Calculated properties

Compound, Symmetry, Method, Remark, Total-energy difference E − E_P3m1 [meV/atom]
AuPbBi, F-43m, PBEsol, doubtful, -47.71